Calculated properties

| Compound | Symmetry | Functional | Result |
|---|---|---|---|
| La2InSn3Al4 | Amm2, no. 38 | DFT-PBEsol | volume of the unit cell 483.8 Å³; number of formula units Z 2 |
| AlBiO4 | P3221 | DFT-PBE | volume of the unit cell (18 atoms) 300.0 Å³; volume per atom 16.67 Å³ |
| CrRuTe3 | Imm2, no. 44 | r2SCAN+rVV10 | volume of the unit cell (80 atoms) 1838 Å³ |
| cubic cesium potassium antimonide | - | DFT (r2SCAN) | volume of the unit cell (16 atoms) 644.5 Å³; volume per atom 40.28 Å³ |
| As15Te2S16Br15 | P1, no. 1 | HSE06+D3 | volume of the unit cell (Z = 1) 1191 Å³; volume per atom 24.82 Å³ |
| AgNiAl | R3m, no. 160 | DFT-PBEsol | volume of the unit cell (hexagonal axes, 9 atoms) 125.5 Å³ |
| BSe (boron monoselenide) | Fmm2, no. 42 | r2SCAN+D4 | volume of the unit cell (Z = 8) 264.6 Å³ |
| SrSn2Sb2 | R-3m, no. 166 | DFT (r2SCAN) | volume of the unit cell (hexagonal axes, 15 atoms) 492.4 Å³; volume per atom 32.83 Å³ |
| CaLu4ZrN6 | C2/m | DFT (r2SCAN) | volume of the unit cell (24 atoms) 320.2 Å³; volume per atom 13.34 Å³ |
| LiCuIn2Se4 | I-42m | PET-OMat-S (machine-learned potential) | volume of the unit cell (16 atoms) 416.6 Å³ |
| Bi4As2Se3 | P-3m1, no. 164 | rVV10 | volume of the unit cell (9 atoms) 263.5 Å³; volume per atom 29.27 Å³ |
| KSnP | R3m | r2SCAN+rVV10 | volume of the unit cell (hexagonal axes, Z = 3) 262.1 Å³ |
| Ba2PbSnO6 | P4/mmm, no. 123 | MACE-MPA-0 (machine-learned potential) | volume of the unit cell 155.9 Å³; number of formula units Z 1 |
| Sc2Se3 (scandium(III) selenide) | P21/m, no. 11 | r2SCAN+D3(BJ)-ATM | volume of the unit cell (Z = 2) 242.6 Å³ |
| Mg2BiI | P-3m1, no. 164 | r2SCAN+rVV10 | volume of the unit cell 246.5 Å³; number of atoms in the cell 8 |
| W5SnSi9 | Fmm2, no. 42 | PET-OMat-S (machine-learned potential) | volume of the unit cell 859.0 Å³; number of formula units Z 4 |